compound & symmetry & method & result \\
\hline
Zn₃InScO₆ (zinc indium scandium oxide) & R3m, rhombohedral & DFT (LDA) & unit-cell volume (hexagonal axes, Z = 3) 394.9 Å³ \\
Sn₄TeBr₆ & R3, rhombohedral & r2SCAN+rVV10 & unit-cell volume (hexagonal axes, Z = 3) 1153 Å³ \\
Nb-Ga compound NbGa₄ & Im3̄m, cubic & DFT (r2SCAN) & unit-cell volume (Z = 2) 218.5 Å³; volume per atom 21.85 Å³ \\
Ti-Ni-Al-Bi compound Ti₂Ni₂AlBi & I4̄2d, tetragonal & SOGGA & unit-cell volume 394.9 Å³; number of formula units Z 4 \\
Hg₂Zn₂SeSTe₂ & P3m1, trigonal & CHGNet 0.3.0 (machine-learned potential) & unit-cell volume 233.9 Å³; number of formula units Z 1 \\
CaCe₃Se₄ (calcium cerium selenide) & Cmmm, orthorhombic & PET-OMat-S (machine-learned potential) & unit-cell volume (Z = 2) 423.4 Å³; volume per atom 26.46 Å³ \\
epsilon-Au₃In & - & DFT (PBEsol) & unit-cell volume 142.6 Å³; number of atoms in the cell 8 \\
nickeline (NiAs) & P63/mmc & PET-OMat-S (machine-learned potential) & unit-cell volume (Z = 2) 57.48 Å³ \\
CuPt-ordered InGaSb2 & R3m & DFT (LDA) & unit-cell volume (hexagonal axes) 369.2 Å³; number of atoms in the cell 12 \\
LiGaSiO4 & R3 & DFT (r2SCAN) & unit-cell volume (hexagonal axes, Z = 18) 1464 Å³; volume per atom 11.62 Å³ \\
K₂BaHfW₂O₉ & P3m1, trigonal & DFT (r2SCAN) & unit-cell volume (15 atoms) 194.4 Å³ \\
Nb-Pd-Pt compound Nb₁₀PdPt & C2/m, monoclinic & r2SCAN+SOC & unit-cell volume (24 atoms) 417.9 Å³ \\
Mg5Rh2 & P63/mmc & revTPSS & unit-cell volume (28 atoms) 506.2 Å³ \\
Sb₄SeTe₅ & C2/m, monoclinic & PBE+D3(BJ) & unit-cell volume 612.0 Å³; number of formula units Z 2 \\
L10 NiFe & P4/mmm & SevenNet-0 (machine-learned potential) & unit-cell volume (Z = 1) 22.60 Å³ \\
InGaAl₄As₆ (indium gallium aluminum arsenide) & Cm, monoclinic & GFN1-xTB (tight binding) & unit-cell volume (24 atoms) 540.8 Å³ \\
HfPo & F-43m & PBEsol+SOC & unit-cell volume 285.0 Å³; number of formula units Z 4; volume per atom 35.62 Å³ \\
Pb₂HfTiO₆ (lead hafnium titanium oxide) & P4/mmm, tetragonal & DFT (PBEsol) & unit-cell volume 130.0 Å³; number of formula units Z 1 \\
manganese ditelluride & Pnnm, orthorhombic & DFT (r2SCAN) & unit-cell volume (Z = 2) 171.1 Å³ \\
MgZnCo₄O₈ (magnesium zinc cobalt oxide) & F4̄3m, cubic & SevenNet-0+D3(BJ) (machine-learned potential) & unit-cell volume 534.2 Å³; number of formula units Z 4 \\
MgPH & Ama2, orthorhombic & HSEsol & unit-cell volume 206.4 Å³; number of atoms in the cell 12 \\
B19 WIr & - & PET-OMAD-S (machine-learned potential) & unit-cell volume (Z = 2) 58.88 Å³ \\
TiAl3 & Pmmm & BEEF-vdW & unit-cell volume (Z = 1) 64.87 Å³ \\
YPtAu4 & F-43m & DFT (LDA) & unit-cell volume (Z = 4) 434.8 Å³ \\
In₆N₅P & P3m1, trigonal & DFT (PBEsol) & unit-cell volume (Z = 1) 202.5 Å³; volume per atom 16.88 Å³ \\
MgAu₂SnSe₃Te & Cm, monoclinic & r2SCAN+SOC & unit-cell volume (Z = 2) 452.5 Å³ \\
NiVF₈ (nickel vanadium fluoride) & P1̄, triclinic & r2SCAN+U & unit-cell volume 261.0 Å³; number of formula units Z 2 \\
BONH2 & P21/m & HSE06+D3 & unit-cell volume (Z = 2) 88.10 Å³; volume per atom 8.810 Å³ \\
ordered In₀.₁₂₅Al₀.₈₇₅N & Cm, monoclinic & DFT (r2SCAN) & unit-cell volume (32 atoms) 351.7 Å³ \\
CaBi2TiO6 & R3 & MACE-MPA-0 (machine-learned potential) & unit-cell volume (hexagonal axes) 439.7 Å³; number of atoms in the cell 30 \\
CuPSe & Pnma, orthorhombic & r2SCAN+rVV10 & unit-cell volume (12 atoms) 229.1 Å³ \\
Ba4Al9 & I4/mmm & DFT (r2SCAN) & unit-cell volume 794.8 Å³; number of formula units Z 2 \\